Simulation summary

According to r²SCAN, LuMn2S4 [Fd-3m] has a unit cell volume (56 atoms) of 1203 Å³.
At the r²SCAN level, CsAsCl₄ [Cmmm, #65] shows a volume of the conventional unit cell (Z = 2) of 419.2 Å³.